VAcCeN4 (Cmcm, no. 63) by HSE06 hybrid DFT => theoretical fundamental gap including spin–orbit effects 0.00 eV